Computed values

Nb1 Ti1 Zr1 (C2/m); r2SCAN meta-GGA; energy above the ground-state hull 90 meV atom⁻¹; atomization energy per atom 5.51 eV atom⁻¹; electronic density of states at the Fermi level N(EF) 1.13 per eV per atom; bare Sommerfeld coefficient 8.01 mJ/(mol K²); mass per unit volume 6.56 g/cm³
ordered Hf₀.₅Zr₀.₅VSe₄ (C2/m), 2D form, 1-layer slab; PBEsol+DMFT; γ 27.684 mJ/(mol K²)
Ag2 Sn1 Te3 (Immm); a learned potential, quasi-harmonic to first order, at constant pressure, without any electrons' part, on a structure that the potential relaxed and DFT didn't; constant-pressure heat capacity at 300 K from a machine-learning potential 154.8 J/(mol K)
B2 Co2 Sr1 (I4/mmm); r2SCAN meta-GGA; energy above the ground-state hull 0.0 meV atom⁻¹; atomization energy per atom 5.01 eV atom⁻¹; electronic density of states at the Fermi level N(EF) 0.22 per eV per atom; bare Sommerfeld coefficient 2.60 mJ/(mol K²); mass per unit volume 5.53 g/cm³
Ni1 Sb1 Sc2 (Amm2), keeping the Sc₂NiAs lattice; PBEsol+DMFT; γ 5.564 mJ/(mol K²)
Hf1 Ni1 P1 (P-6m2), +1.2% isotropic strain within the (0001) plane; PBEsol+DMFT; γ 4.443 mJ/(mol K²)
B4 Hf1 Sc1 (P6/mmm); r2SCAN meta-GGA; energy above the ground-state hull 5 meV atom⁻¹; atomization energy per atom 6.86 eV atom⁻¹; electronic density of states at the Fermi level N(EF) 0.21 per eV per atom; bare Sommerfeld coefficient 3.00 mJ/(mol K²); mass per unit volume 7.41 g/cm³; formation energy with SOC -0.997 eV atom⁻¹
Ni₃Ga₇ with Zn substituted for 1 of the 6 Ni atoms and Sn for 6 of the 14 Ga atoms; r2SCAN meta-GGA (remark: it fails the test of stability); volume change on formation from the elements -9.34 %; enthalpy of formation -0.108 eV/atom; formation energy relative to competing phases 0.16 eV/atom